Ni2CoPb (space group F-43m) by GGA-PBEsol -> unit cell volume (16 atoms) 210.4 Å³
Y2Mn3CrSi4 (space group P-4m2, No. 115) by SevenNet-l3i5 (machine-learned potential) -> unit cell volume 159.3 Å³, number of formula units Z 1
Sr3Mg7Ga4 (space group Immm, No. 71) by r²SCAN -> unit-cell volume 707.6 Å³, number of atoms in the cell 28, volume per atom 25.27 Å³
W2Nb (space group I4/mmm) by GGA-PBEsol -> unit-cell volume (6 atoms) 97.22 Å³, volume per atom 16.20 Å³
Mg2CdSe3 (space group Cmc21, No. 36) by r²SCAN -> unit cell volume (24 atoms) 650.6 Å³, volume per atom 27.11 Å³
Fe4SiGe3 (space group Im-3m) by GGA-PBEsol -> unit cell volume 180.5 Å³, number of atoms in the cell 16, volume per atom 11.28 Å³
LiCdInTeSe2 (space group P1) by HSE -> unit cell volume 350.7 Å³, number of formula units Z 2
MgHgZnTe3 (space group Imm2) by GGA-PBEsol -> unit cell volume 381.3 Å³, number of atoms in the cell 12
La3Pb2Ga (space group P-3m1, No. 164) by DFT-LDA -> unit-cell volume (Z = 1) 173.5 Å³
thortveitite (Sc2Si2O7) (space group C2/m, No. 12) by r2SCAN+rVV10 -> cell volume V (22 atoms) 251.5 Å³, volume per atom 11.43 Å³
orthorhombic MgSiN2 (space group Pna21) by PET-MAD-S 1.6 (machine-learned potential) -> conventional cell volume (16 atoms) 169.8 Å³
SrCoAl4 (space group Pmma) by r²SCAN -> cell volume V 226.2 Å³, number of formula units Z 2
BaLaCa2Pt (space group P4/mmm, No. 123) by GGA-PBEsol -> cell volume V 186.6 Å³, number of formula units Z 1
IrPtGe2Si2 (space group R-3m, No. 166) by GGA-PBEsol -> volume of the conventional unit cell (hexagonal axes, Z = 3) 297.4 Å³, volume per atom 16.52 Å³
Ge2Sb2Te5 (space group Cm, No. 8) by MACE-MPA-0 (machine-learned potential) -> cell volume V 584.6 Å³, number of atoms in the cell 18
Sn2HfSiO8 (space group Cmm2, No. 35) by GGA-PBEsol -> cell volume (Z = 2) 266.2 Å³
Hf3SnS8 (space group P2, No. 3) by PBEsol+D3(BJ)-ATM -> conventional cell volume (Z = 1) 251.5 Å³
YCoMnO5 (space group Pbam, No. 55) by r2SCAN+U -> unit-cell volume 343.4 Å³, number of formula units Z 4, volume per atom 10.73 Å³
Mo3N2 (space group R-3m) by GGA-PBE -> unit-cell volume (hexagonal axes, Z = 3) 170.8 Å³
HfTi2VSe8 (space group P2/m, No. 10) by rVV10 -> unit-cell volume (12 atoms) 274.3 Å³
Cd4S3Se (space group P3m1, No. 156) by GGA-PBEsol -> cell volume 205.2 Å³, number of formula units Z 1
C9H9N3O6RbS2V (space group P-1, No. 2) by r2SCAN+rVV10 -> volume of the conventional unit cell (62 atoms) 719.8 Å³, volume per atom 11.61 Å³
Lu2O2(SO4) (space group C2/c, No. 15) by GGA-PBE -> conventional cell volume 418.0 Å³, number of formula units Z 4, volume per atom 11.61 Å³
Hf4C2SbP (space group P-6m2) by PET-OMat-S (machine-learned potential) -> unit cell volume (8 atoms) 130.7 Å³
NiRe2O8 (space group P-3m1) by r2SCAN+U -> volume of the conventional unit cell 175.7 Å³, number of formula units Z 1
MgWRu2 (space group P4/mmm, No. 123) by PET-OMat-S (machine-learned potential) -> unit cell volume (4 atoms) 60.77 Å³, volume per atom 15.19 Å³
LiY2Si2 (space group P4/mbm) by GGA-PBE -> conventional cell volume 214.2 Å³, number of atoms in the cell 10
Ti3SiN2 (space group P63/mmc, No. 194) by r²SCAN -> unit cell volume 135.6 Å³, number of formula units Z 2
Zr3Ir2PdAl3 (space group P-62m) by GGA-PBEsol -> conventional cell volume 153.8 Å³, number of atoms in the cell 9
half-Heusler YPtSb by rSCAN -> cell volume V (12 atoms) 285.5 Å³, volume per atom 23.79 Å³
Rb3K2LiBi2 (space group R-3m, No. 166) by GGA-PBEsol -> unit-cell volume (hexagonal axes, 24 atoms) 976.9 Å³, volume per atom 40.70 Å³
BeZnGe2As4 (space group P-42c, No. 112) by r²SCAN -> volume of the conventional unit cell (16 atoms) 338.7 Å³